Calculated properties

Task: estimate the r²SCAN result for Y2CuGe (Amm2) (remark: metallic, and in good metals electrons carry most of the heat).
Answer: Pugh ratio (K/G) 1.56, longitudinal elastic wave velocity (v_l) 5.00 km/s, transverse elastic wave velocity v_t 2.94 km/s, mean sound velocity v_m 3.26 km/s, Debye temperature (Θ_D) 343 K and minimum lattice thermal conductivity 0.76 W m-1 K-1

Q: What does r²SCAN give for GaRh4Sr2Sb3 (P-4m2) (remark: metallic, and in good metals electrons carry most of the heat)?
A: The Pugh ratio (K/G) is 3.65, the longitudinal elastic wave velocity (v_l) is 4.23 km/s, the transverse elastic wave velocity v_t is 1.89 km/s, the mean sound velocity v_m is 2.14 km/s, the Debye temperature (Θ_D) is 230 K and the minimum lattice thermal conductivity is 0.58 W m-1 K-1.

Task: estimate the r2SCAN+U result for Fe2Sr3GeO9 (P-3m1) (remark: metallic, and in good metals electrons carry most of the heat).
Answer: Pugh ratio (K/G) 1.50, longitudinal elastic wave velocity (v_l) 7.27 km/s, transverse elastic wave velocity v_t 4.32 km/s, mean sound velocity v_m 4.78 km/s, Debye temperature (Θ_D) 634 K and minimum lattice thermal conductivity 1.8 W m-1 K-1

Q: What does r²SCAN give for potassium methanoate (Cmcm)?
A: The Pugh ratio (K/G) is 2.09, the longitudinal elastic wave velocity (v_l) is 4.32 km/s, the transverse elastic wave velocity v_t is 2.34 km/s, the mean sound velocity v_m is 2.61 km/s, the Debye temperature (Θ_D) is 324 K and the minimum lattice thermal conductivity is 0.87 W m-1 K-1.

Q: What does r2SCAN+rVV10 give for C20H28MgNa2O26 (C2/m)?
A: The Pugh ratio (K/G) is 3.12, the longitudinal elastic wave velocity (v_l) is 4.33 km/s, the transverse elastic wave velocity v_t is 2.05 km/s, the mean sound velocity v_m is 2.31 km/s, the Debye temperature (Θ_D) is 328 K and the minimum lattice thermal conductivity is 1.1 W m-1 K-1.

Task: estimate the r2SCAN+rVV10 result for C15H13MnNO5 (P-1).
Answer: Pugh ratio (K/G) 2.06, longitudinal elastic wave velocity (v_l) 4.80 km/s, transverse elastic wave velocity v_t 2.61 km/s, mean sound velocity v_m 2.91 km/s, Debye temperature (Θ_D) 404 K and minimum lattice thermal conductivity 1.2 W m-1 K-1

Task: estimate the r2SCAN+U result for KFePdO4 (P2/m).
Answer: Pugh ratio (K/G) 1.91, longitudinal elastic wave velocity (v_l) 5.56 km/s, transverse elastic wave velocity v_t 3.09 km/s, mean sound velocity v_m 3.44 km/s, Debye temperature (Θ_D) 422 K and minimum lattice thermal conductivity 1.1 W m-1 K-1

Task: estimate the r²SCAN result for Co2Sb3 (R-3c) (remark: metallic, and in good metals electrons carry most of the heat).
Answer: Pugh ratio (K/G) 1.93, longitudinal elastic wave velocity (v_l) 4.73 km/s, transverse elastic wave velocity v_t 2.62 km/s, mean sound velocity v_m 2.92 km/s, Debye temperature (Θ_D) 325 K and minimum lattice thermal conductivity 0.78 W m-1 K-1

Task: estimate the r2SCAN+rVV10 result for La4GeTe2Se (P2/m) (remark: metallic, and in good metals electrons carry most of the heat).
Answer: Pugh ratio (K/G) 1.82, longitudinal elastic wave velocity (v_l) 4.15 km/s, transverse elastic wave velocity v_t 2.34 km/s, mean sound velocity v_m 2.60 km/s, Debye temperature (Θ_D) 245 K and minimum lattice thermal conductivity 0.49 W m-1 K-1

Q: What does r²SCAN give for Hf2PSe (R3m) (remark: metallic, and in good metals electrons carry most of the heat)?
A: The Pugh ratio (K/G) is 2.09, the longitudinal elastic wave velocity (v_l) is 4.54 km/s, the transverse elastic wave velocity v_t is 2.46 km/s, the mean sound velocity v_m is 2.74 km/s, the Debye temperature (Θ_D) is 307 K and the minimum lattice thermal conductivity is 0.74 W m-1 K-1.

Task: estimate the r2SCAN+U result for CrBiSbO6 (P42nm).
Answer: Pugh ratio (K/G) 2.18, longitudinal elastic wave velocity (v_l) 6.39 km/s, transverse elastic wave velocity v_t 3.41 km/s, mean sound velocity v_m 3.81 km/s, Debye temperature (Θ_D) 493 K and minimum lattice thermal conductivity 1.4 W m-1 K-1

Task: estimate the r²SCAN result for Ir4Ni5 (I4/mmm) (remark: metallic, and in good metals electrons carry most of the heat).
Answer: Pugh ratio (K/G) 2.05, longitudinal elastic wave velocity (v_l) 5.35 km/s, transverse elastic wave velocity v_t 2.91 km/s, mean sound velocity v_m 3.24 km/s, Debye temperature (Θ_D) 418 K and minimum lattice thermal conductivity 1.2 W m-1 K-1

Q: What does r2SCAN+rVV10 give for Pd3Ba8As (R-3m)?
A: The Pugh ratio (K/G) is 2.51, the longitudinal elastic wave velocity (v_l) is 2.22 km/s, the transverse elastic wave velocity v_t is 1.13 km/s, the mean sound velocity v_m is 1.27 km/s, the Debye temperature (Θ_D) is 105 K and the minimum lattice thermal conductivity is 0.19 W m-1 K-1.

Q: What does r²SCAN give for FeNiSi (P63/mmc) (remark: metallic, and in good metals electrons carry most of the heat)?
A: The Pugh ratio (K/G) is 3.18, the longitudinal elastic wave velocity (v_l) is 6.24 km/s, the transverse elastic wave velocity v_t is 2.94 km/s, the mean sound velocity v_m is 3.31 km/s, the Debye temperature (Θ_D) is 441 K and the minimum lattice thermal conductivity is 1.4 W m-1 K-1.

Q: What does r²SCAN give for AuPtCa2N (P4/mmm) (remark: metallic, and in good metals electrons carry most of the heat)?
A: The Pugh ratio (K/G) is 2.05, the longitudinal elastic wave velocity (v_l) is 4.10 km/s, the transverse elastic wave velocity v_t is 2.23 km/s, the mean sound velocity v_m is 2.49 km/s, the Debye temperature (Θ_D) is 276 K and the minimum lattice thermal conductivity is 0.66 W m-1 K-1.

Q: What does r²SCAN give for potassium peroxychromate (I-42m)?
A: The Pugh ratio (K/G) is 1.97, the longitudinal elastic wave velocity (v_l) is 4.82 km/s, the transverse elastic wave velocity v_t is 2.65 km/s, the mean sound velocity v_m is 2.96 km/s, the Debye temperature (Θ_D) is 364 K and the minimum lattice thermal conductivity is 0.97 W m-1 K-1.

Task: estimate the r2SCAN+rVV10 result for Nb2CuSe4S2 (C2/m) (remark: metallic, and in good metals electrons carry most of the heat).
Answer: Pugh ratio (K/G) 2.09, longitudinal elastic wave velocity (v_l) 3.50 km/s, transverse elastic wave velocity v_t 1.89 km/s, mean sound velocity v_m 2.11 km/s, Debye temperature (Θ_D) 228 K and minimum lattice thermal conductivity 0.53 W m-1 K-1

Task: estimate the r2SCAN+U result for BaCo2V2O8 (R-3).
Answer: Pugh ratio (K/G) 1.81, longitudinal elastic wave velocity (v_l) 5.21 km/s, transverse elastic wave velocity v_t 2.94 km/s, mean sound velocity v_m 3.27 km/s, Debye temperature (Θ_D) 416 K and minimum lattice thermal conductivity 1.1 W m-1 K-1

Q: What does r²SCAN give for TlYb2 (Pnma) (remark: metallic, and in good metals electrons carry most of the heat)?
A: The Pugh ratio (K/G) is 1.83, the longitudinal elastic wave velocity (v_l) is 2.46 km/s, the transverse elastic wave velocity v_t is 1.38 km/s, the mean sound velocity v_m is 1.54 km/s, the Debye temperature (Θ_D) is 148 K and the minimum lattice thermal conductivity is 0.31 W m-1 K-1.

Task: estimate the r²SCAN result for MnPd4Cu4 (I4/mmm) (remark: metallic, and in good metals electrons carry most of the heat).
Answer: Pugh ratio (K/G) 2.86, longitudinal elastic wave velocity (v_l) 4.87 km/s, transverse elastic wave velocity v_t 2.38 km/s, mean sound velocity v_m 2.67 km/s, Debye temperature (Θ_D) 335 K and minimum lattice thermal conductivity 0.95 W m-1 K-1

Q: What does r2SCAN+rVV10 give for C11H12O2S2 (P21)?
A: The Pugh ratio (K/G) is 2.92, the longitudinal elastic wave velocity (v_l) is 3.24 km/s, the transverse elastic wave velocity v_t is 1.57 km/s, the mean sound velocity v_m is 1.77 km/s, the Debye temperature (Θ_D) is 246 K and the minimum lattice thermal conductivity is 0.77 W m-1 K-1.

Q: What does r²SCAN give for GaPO2S2 (C2)?
A: The Pugh ratio (K/G) is 1.42, the longitudinal elastic wave velocity (v_l) is 4.62 km/s, the transverse elastic wave velocity v_t is 2.78 km/s, the mean sound velocity v_m is 3.08 km/s, the Debye temperature (Θ_D) is 344 K and the minimum lattice thermal conductivity is 0.80 W m-1 K-1.

Q: What does r2SCAN+rVV10 give for AuLaS2 (C2/m)?
A: The Pugh ratio (K/G) is 3.80, the longitudinal elastic wave velocity (v_l) is 3.11 km/s, the transverse elastic wave velocity v_t is 1.37 km/s, the mean sound velocity v_m is 1.55 km/s, the Debye temperature (Θ_D) is 153 K and the minimum lattice thermal conductivity is 0.36 W m-1 K-1.

Q: What does r²SCAN give for GaZn2Ba2 (C2/m) (remark: metallic, and in good metals electrons carry most of the heat)?
A: The Pugh ratio (K/G) is 2.76, the longitudinal elastic wave velocity (v_l) is 2.65 km/s, the transverse elastic wave velocity v_t is 1.31 km/s, the mean sound velocity v_m is 1.47 km/s, the Debye temperature (Θ_D) is 142 K and the minimum lattice thermal conductivity is 0.31 W m-1 K-1.

Task: estimate the r²SCAN result for Ta2BS (P63/mmc) (remark: metallic, and in good metals electrons carry most of the heat).
Answer: Pugh ratio (K/G) 1.55, longitudinal elastic wave velocity (v_l) 5.59 km/s, transverse elastic wave velocity v_t 3.29 km/s, mean sound velocity v_m 3.65 km/s, Debye temperature (Θ_D) 450 K and minimum lattice thermal conductivity 1.2 W m-1 K-1

Q: What does r²SCAN give for Hg2AgBS4 (Pmn21)?
A: The Pugh ratio (K/G) is 3.13, the longitudinal elastic wave velocity (v_l) is 3.85 km/s, the transverse elastic wave velocity v_t is 1.83 km/s, the mean sound velocity v_m is 2.05 km/s, the Debye temperature (Θ_D) is 222 K and the minimum lattice thermal conductivity is 0.55 W m-1 K-1.

Q: What does r2SCAN+rVV10 give for KPb2C2O6F (P63/mmc)?
A: The Pugh ratio (K/G) is 2.51, the longitudinal elastic wave velocity (v_l) is 3.92 km/s, the transverse elastic wave velocity v_t is 2.00 km/s, the mean sound velocity v_m is 2.24 km/s, the Debye temperature (Θ_D) is 278 K and the minimum lattice thermal conductivity is 0.77 W m-1 K-1.

Task: estimate the r2SCAN+rVV10 result for C24H32CuN8O4S2 (P-1).
Answer: Pugh ratio (K/G) 1.92, longitudinal elastic wave velocity (v_l) 4.15 km/s, transverse elastic wave velocity v_t 2.30 km/s, mean sound velocity v_m 2.57 km/s, Debye temperature (Θ_D) 363 K and minimum lattice thermal conductivity 1.1 W m-1 K-1

Q: What does r²SCAN give for AlCuSrSe3 (P21/m)?
A: The Pugh ratio (K/G) is 1.76, the longitudinal elastic wave velocity (v_l) is 4.34 km/s, the transverse elastic wave velocity v_t is 2.47 km/s, the mean sound velocity v_m is 2.74 km/s, the Debye temperature (Θ_D) is 290 K and the minimum lattice thermal conductivity is 0.65 W m-1 K-1.

Q: What does r2SCAN+U give for FeBi3Ba4O12 (Im-3m) (remark: metallic, and in good metals electrons carry most of the heat)?
A: The Pugh ratio (K/G) is 1.77, the longitudinal elastic wave velocity (v_l) is 5.43 km/s, the transverse elastic wave velocity v_t is 3.08 km/s, the mean sound velocity v_m is 3.43 km/s, the Debye temperature (Θ_D) is 410 K and the minimum lattice thermal conductivity is 1.0 W m-1 K-1.

Task: estimate the r²SCAN result for Ag2MgCa6 (Immm) (remark: metallic, and in good metals electrons carry most of the heat).
Answer: Pugh ratio (K/G) 2.32, longitudinal elastic wave velocity (v_l) 3.89 km/s, transverse elastic wave velocity v_t 2.04 km/s, mean sound velocity v_m 2.28 km/s, Debye temperature (Θ_D) 211 K and minimum lattice thermal conductivity 0.43 W m-1 K-1

Q: What does r²SCAN give for AlPdRhMn (I-4m2) (remark: metallic, and in good metals electrons carry most of the heat)?
A: The Pugh ratio (K/G) is 2.34, the longitudinal elastic wave velocity (v_l) is 5.69 km/s, the transverse elastic wave velocity v_t is 2.97 km/s, the mean sound velocity v_m is 3.32 km/s, the Debye temperature (Θ_D) is 410 K and the minimum lattice thermal conductivity is 1.1 W m-1 K-1.